Within r2SCAN, NaO4Pd3 (Pm-3n, No. 223) is found to have a reflectance (450 nm) of 34 %, a reflectance (550 nm) of 42 %, a reflectance (633 nm) of 37 % and a reflectance (650 nm) of 37 %.
Within r2SCAN, HfZr2Ga (P4/mmm) is found to have a reflectance (450 nm) of 57 %, a reflectance (550 nm) of 58 %, a reflectance (633 nm) of 58 % and a reflectance (650 nm) of 60 %.
Within r2SCAN, Ag6AuMg (P4/mmm, No. 123) is found to have a reflectance (450 nm) of 67 %, a reflectance (550 nm) of 90 %, a reflectance (633 nm) of 93 % and a reflectance (650 nm) of 93 %.
Within r2SCAN, AlAu12In3 (P4/mmm, No. 123) is found to have a reflectance (450 nm) of 60 %, a reflectance (550 nm) of 69 %, a reflectance (633 nm) of 74 % and a reflectance (650 nm) of 75 %.
Within r2SCAN, AgGe3Pd4Sr2 (P-4m2, No. 115) is found to have a reflectance (450 nm) of 40 %, a reflectance (550 nm) of 60 %, a reflectance (633 nm) of 64 % and a reflectance (650 nm) of 65 %.
Within r2SCAN, LaMg2Pd (Cmcm, No. 63) is found to have a reflectance (450 nm) of 58 %, a reflectance (550 nm) of 63 %, a reflectance (633 nm) of 64 % and a reflectance (650 nm) of 64 %.
Within r2SCAN, Sr2Cu4AgAs3 (P-4m2) is found to have a reflectance (450 nm) of 40 %, a reflectance (550 nm) of 41 %, a reflectance (633 nm) of 48 % and a reflectance (650 nm) of 46 %.
Within r2SCAN, AuHfZn2 (Cmcm, No. 63) is found to have a reflectance (450 nm) of 49 %, a reflectance (550 nm) of 51 %, a reflectance (633 nm) of 53 % and a reflectance (650 nm) of 54 %.
Within r2SCAN+rVV10, SSn2Te (R-3m, No. 166) is found to have a reflectance (450 nm) of 66 %, a reflectance (550 nm) of 69 %, a reflectance (633 nm) of 67 % and a reflectance (650 nm) of 66 %.
Within r2SCAN, CuGaZn6 (P4/mmm, No. 123) is found to have a reflectance (450 nm) of 75 %, a reflectance (550 nm) of 87 %, a reflectance (633 nm) of 92 % and a reflectance (650 nm) of 92 %.
Within r2SCAN, AlB4Hf3 (Pmmm, No. 47) is found to have a reflectance (450 nm) of 51 %, a reflectance (550 nm) of 48 %, a reflectance (633 nm) of 48 % and a reflectance (650 nm) of 48 %.
Within r2SCAN, Ta5CrRu4 (P4/mmm) is found to have a reflectance (450 nm) of 56 %, a reflectance (550 nm) of 56 %, a reflectance (633 nm) of 54 % and a reflectance (650 nm) of 54 %.